r2SCAN predicts that Sc4Sb2BiP (P-3m1, No. 164) has an elastic stiffness c33 of 129.2 GPa, an elastic stiffness c44 of 64.01 GPa, a Poisson's ratio (Hill) of 0.250, a longitudinal sound speed in the polycrystalline material of 4.886 km/s, a speed of sound (shear waves, polycrystal) of 2.820 km/s and a Debye temperature derived from elastic moduli of 322.3 K.